DFT results

At the DFT-HSE06 level, the (100) surface of BaNi₂SnSb (P4/nmm) (9.0 Å thick layer) shows a work function of 3.74 eV.
At the MACE-MPA-0 (machine-learned potential) level, Sc3Ti5N8 (R-3m) (-1% uniaxial strain along [1-100]) shows an energy difference ΔE with respect to the unstrained lattice of 1.299 meV per atom and a uniaxial stress (tension positive) of -4.085 GPa.